CuCo2Zr3 [#123] was studied in SevenNet-0 (machine-learned potential), where its E_form equals -0.20 eV per atom.
Within SOGGA, Bi2Cu3KRb2 [#166] is found to have an E_form of 0.01 eV per atom.
Within GGA-PBEsol, AlPdCuZr [#216] is found to have an E_form of -0.61 eV per atom.
B1 holmium nitride was studied in SCAN, where its E_form equals -2.01 eV per atom. In experiments on it, the formation enthalpy is -356 kJ/mol (rock salt).
V3NaK2F12 [#148] was studied in r²SCAN+U, where its E_form equals -3.17 eV per atom.
Within r²SCAN+rVV10, AlInAg2Te2Se2 [#5] is found to have an E_form of -0.47 eV per atom.
Y3Si2 [#71] was studied in r²SCAN, where its E_form equals -0.70 eV per atom.
Within r²SCAN, InZn16Sc2 [#160] is found to have an E_form of -0.20 eV per atom.